Calculated properties

According to r²SCAN+D3, zircon-type yttrium(III) phosphate has a volume of the conventional unit cell of 284.6 Å³, a number of atoms in the cell of 24 and a volume per atom of 11.86 Å³. According to r²SCAN+U, Ba6Mg2MnHfMo2O18 (Immm) has a volume of the unit cell (60 atoms) of 798.6 Å³. According to DFT (r2SCAN), AgZn3 (P-6m2) has a unit-cell volume (4 atoms) of 60.06 Å³. According to DFT (r2SCAN), B2 CaCd has a unit-cell volume (2 atoms) of 55.64 Å³ and a volume per atom of 27.82 Å³. According to PET-MAD-S 1.6 (machine-learned potential), Ag2GeS3 (Cmc21) has a cell volume of 536.4 Å³ and a number of formula units Z of 4. According to DFT (r2SCAN), CuCo2FeCr8S16 (R3m) has a cell volume (hexagonal axes, Z = 3) of 1458 Å³. According to r²SCAN+U, Li2AlVO4 (P-1) has a unit cell volume (Z = 3) of 205.0 Å³. According to DFT (r2SCAN), V5Zn2Ga2 (C2/m) has a unit cell volume of 254.0 Å³ and a number of atoms in the cell of 18. According to DFT (r2SCAN), Ca4CdO5 (C2/m) has a unit-cell volume (20 atoms) of 271.8 Å³. At the vdW-DF2 level, Co2S (Cmcm) shows a unit-cell volume of 185.6 Å³ and a number of formula units Z of 4. At the SevenNet-0 (machine-learned potential) level, CaH4O2Br2 (C2/m) shows a unit cell volume (18 atoms) of 351.3 Å³. At the DFT (PBEsol) level, PbSiAs2 (P3m1) shows a unit cell volume (Z = 1) of 106.4 Å³ and a volume per atom of 26.59 Å³. At the r²SCAN+rVV10 level, MnZrTe4 (P2/m) shows a unit cell volume (Z = 1) of 173.8 Å³ and a volume per atom of 28.97 Å³. At the hybrid DFT (HSE06) level, Sc3GeN2 (P63/mmc) shows a unit cell volume of 166.7 Å³ and a number of atoms in the cell of 12. At the DFT (r2SCAN) level, SrZnAl2S5 (Pna21) shows a unit-cell volume (36 atoms) of 824.0 Å³. According to DFT (r2SCAN), Ni2HfSi (Fm-3m) has a unit cell volume of 208.8 Å³ and a number of atoms in the cell of 16.